r²SCAN gives monoclinic RhSc2Na3O6 (C2/m, #12) a hole mass (along b) of 4.6 m_e, a hole mass (along a) of 4.6 m_e and a hole mass (normal to the ab plane) of 5.7 m_e.
r²SCAN shifted to the HSE06 gap predicts that CsVO2(NO3)2 (P212121) has an onset of direct absorption at 1 per μm of 3.19 eV, a theoretical onset above band gap of 0.03 eV, an onset of direct absorption at 10 per μm of 3.96 eV, a direct absorption at 589 nm of 0.00 per μm and an efficiency of an ideal solar cell 0.5 μm thick by direct absorption of 1.3 %.
r²SCAN+rVV10 predicts that Pt3Ge (101) on aluminum fluoride (0001) has a shortest distance across of 1.97 Å and an interface dipole of -2.51 eV.
r²SCAN+rVV10 predicts that SrCaNi (P21/m) has an exfoliation energy of 52.9 meV/Å², an exfoliation energy of 213 meV/atom, a layer states at Fermi level of 0.53 per eV per atom, a layer work function of 2.74 eV and a layer net moment of 0.14 μB per formula unit.
rVV10 gives joséite-B (Bi4Te2S) an elastic constant C44 of 24.16 GPa and a Poisson's ratio (Hill average) of 0.275.
r²SCAN+rVV10 gives aluminum (001) on top of cobalt monosilicide (001) (remark: this method failed its lab check) a work of separation of 2.81 J/m², a work of adhesion (at most twice the metal's surface energy) of 2.39 J/m² and a contact angle of 0 degrees.
r²SCAN with HSE06 band edges gives Y on Si's site in 3C-SiC (F-43m) (in the growth that favours it most) (remark: further charges may be stable) a formation energy with Fermi level at valence band top (charge 0) of 5.06 eV and a formation energy with Fermi level at valence band top (charge -1) of 6.20 eV.
r²SCAN gives tetragonal GaPt9Hf2 (P4/mmm, #123) a mean interband ε2 from 800 to 2500 nm of 23.
r²SCAN gives NaCuF4 (Cmc21) a net magnetic moment of 0.00 μB per atom.
perturbation theory (r²SCAN) gives monoclinic La2Sr2O5 (C2/c, #15) (temperature: 600, bands: hse06, carriers: electrons, doping: 19) an electronic permittivity, as AMSET was given it of 3.9.
r²SCAN predicts that monoclinic Al2InPt8 (C2/m, #12) has a states at the Fermi level per eV per atom of its element (Pt 5d) of 0.60, a states at the Fermi level per eV per atom of its element (In 5s) of 0.061, a states at the Fermi level per eV per atom of its element (In 5p) of 0.23 and a states at the Fermi level per eV per atom of its element (Al 3p) of 0.21.
r²SCAN predicts that tetragonal Zn2AgZr2 (P4/mbm, #127) has a unscreened plasma energy of free electrons of 2.85 eV, a least unscreened plasma energy over polarisations of 2.36 eV, a lowest plasmon of 14.68 eV, a plasmonic quality −ε1/ε2 at 633 nm of 0.19, a sunlight absorbed by an opaque piece of 43 % and a daylight through a 10 nm film of 26 %.